First-principles data

With r2SCAN+SOC, we obtain for SrCrIrP2 in I-4m2 a Cr orbital moment for magnetization along the a axis of 0.041 μB and a P orbital moment for magnetization along the a axis of 0.005 μB.
Calculations on La8CoPdPt2 in P2/m with DFT (r2SCAN) yield a N(E_F) of 0.72 per eV per atom.
Calculations on Nb2PdSe2S4 in C2/m with r2SCAN+rVV10 yield an absorptive part ε_2 of the interband dielectric function averaged from 800 to 2500 nm of 7.0.
Calculations on Ba8Sb5Br in I-4 with r2SCAN+rVV10 yield an electric field gradient V_zz at Br of 0.88 ×10²¹ V/m², a (V_xx − V_yy)/V_zz at the Br site of 0.00, a magnitude of C_Q(Br) of 6.61 MHz and a highest-frequency Br NQR line of 3.30 MHz.
With DFT-PBEsol, we obtain for NbRuMo4 in P3m1 a softest optical mode frequency at q = 0 (negative if unstable) of 125.4 cm^-1, a basal-plane resistivity due to electron-phonon scattering at 300 K of 38.90 μΩ-cm, a phonon-limited resistivity along the c axis at 300 K of 27.56 μΩ-cm, an electron-phonon coupling constant λ of 0.702 and an electron mean free path (EMFP) at 300 K of 3.882 nm.
Calculations on the (11-20) TiRhGe surface in P63/mmc (d_slab = 8.6 Å) with hybrid DFT (HSE06) yield a calculated band gap E_g of 0.00 eV.
Calculations on RhSn2 in Cmce with DFT (r2SCAN) yield an rms displacement of Rh along the a axis at 298 K of 0.072 angstrom, an RMS atomic displacement (Rh, b axis, 298 K) of 0.079 angstrom, an rms vibrational amplitude of rhodium in the c direction at 298 K of 0.079 angstrom, an rms displacement of Sn along the a axis at 298 K of 0.082 angstrom, an RMS atomic displacement (Sn, b axis, 298 K) of 0.078 angstrom and an rms vibrational amplitude of tin in the c direction at 298 K of 0.078 angstrom.
With r2SCAN+rVV10, we obtain for ordered GaSb0.5P0.5 in P-4m2 a bulk modulus B_0 of 69 GPa.